Computed values

Calculations on the 121Sb Mössbauer spectrum of Y5Ir2Sb [I4/mcm] with r²SCAN yield an antimony isomer shift referenced to InSb of 1.57 mm/s, a nuclear quadrupole coupling constant of antimony of 0.65 mm/s, an electric field gradient (EFG) V_zz at antimony nuclei of -1.48 ×10²¹ V/m² and a quadrupole asymmetry parameter for antimony of 0.00.
With r²SCAN, we obtain for the 121Sb Mössbauer spectrum of Ti4GaSbN2 [P-6m2] an antimony isomer shift referenced to InSb of 0.26 mm/s, a nuclear quadrupole coupling constant of antimony of 9.21 mm/s, an electric field gradient (EFG) V_zz at antimony nuclei of -21.0 ×10²¹ V/m² and a quadrupole asymmetry parameter for antimony of 0.00.
With r²SCAN, we obtain for Sb-121 Mossbauer data on Sb1 Sn2 Y4 [I-42d, #122] an antimony isomer shift referenced to InSb of 1.47 mm/s, a nuclear quadrupole coupling constant of antimony of -4.18 mm/s, an electric field gradient (EFG) V_zz at antimony nuclei of 9.53 ×10²¹ V/m² and a quadrupole asymmetry parameter for antimony of 0.00.
Calculations on Sb-121 Mossbauer data on Ba1 Na4 Sb2 [R-3m, #166] with r2SCAN+rVV10 yield an antimony isomer shift referenced to InSb of 1.26 mm/s, a nuclear quadrupole coupling constant of antimony of -1.11 mm/s, an electric field gradient (EFG) V_zz at antimony nuclei of 2.54 ×10²¹ V/m² and a quadrupole asymmetry parameter for antimony of 0.00.
With r²SCAN, we obtain for the 121Sb Mössbauer spectrum of PdSbAs [P213] an antimony isomer shift referenced to InSb of -1.13 mm/s, a nuclear quadrupole coupling constant of antimony of -3.36 mm/s, an electric field gradient (EFG) V_zz at antimony nuclei of 7.67 ×10²¹ V/m² and a quadrupole asymmetry parameter for antimony of 0.00.
With r²SCAN, we obtain for Sb-121 Mossbauer data on Ag2 Bi1 Sb1 Se4 [I-4m2, #119] an antimony isomer shift referenced to InSb of -6.29 mm/s and a quadrupole asymmetry parameter for antimony of 0.00.
Calculations on Sb-121 Mossbauer data on Nb1 O6 Sb1 Sr1 [P-31c, #163] with r²SCAN yield an antimony isomer shift referenced to InSb of 8.08 mm/s, a nuclear quadrupole coupling constant of antimony of -0.41 mm/s, an electric field gradient (EFG) V_zz at antimony nuclei of 0.94 ×10²¹ V/m² and a quadrupole asymmetry parameter for antimony of 0.00.
Calculations on Sb-121 Mossbauer data on Sb1 Sc4 Te4 [C2/m, #12] with r2SCAN+rVV10 yield an antimony isomer shift referenced to InSb of 1.50 mm/s, a nuclear quadrupole coupling constant of antimony of -0.05 mm/s, an electric field gradient (EFG) V_zz at antimony nuclei of 0.113 ×10²¹ V/m² and a quadrupole asymmetry parameter for antimony of 0.22.
With r²SCAN, we obtain for Sb-121 Mossbauer data on Ba1 Co4 O12 Sb2 [I4/m, #87] an antimony isomer shift referenced to InSb of 6.90 mm/s, a nuclear quadrupole coupling constant of antimony of 2.32 mm/s, an electric field gradient (EFG) V_zz at antimony nuclei of -5.29 ×10²¹ V/m² and a quadrupole asymmetry parameter for antimony of 0.95.
Calculations on the 121Sb Mössbauer spectrum of Zr5Ge2Sb [I4/mcm] with r²SCAN yield an antimony isomer shift referenced to InSb of 2.38 mm/s, a nuclear quadrupole coupling constant of antimony of -2.73 mm/s, an electric field gradient (EFG) V_zz at antimony nuclei of 6.22 ×10²¹ V/m² and a quadrupole asymmetry parameter for antimony of 0.00.
Calculations on the 121Sb Mössbauer spectrum of Ba2SbAs2 [P4/mbm] with r2SCAN+rVV10 yield an antimony isomer shift referenced to InSb of -1.99 mm/s, a nuclear quadrupole coupling constant of antimony of 20.79 mm/s, an electric field gradient (EFG) V_zz at antimony nuclei of -47.4 ×10²¹ V/m² and a quadrupole asymmetry parameter for antimony of 0.00.
Calculations on Sb-121 Mossbauer data on Mn2 O24 P6 Sb1 Ti3 [R3, #146] with r²SCAN yield an antimony isomer shift referenced to InSb of -10.15 mm/s, a nuclear quadrupole coupling constant of antimony of 1.65 mm/s, an electric field gradient (EFG) V_zz at antimony nuclei of -3.77 ×10²¹ V/m² and a quadrupole asymmetry parameter for antimony of 0.00.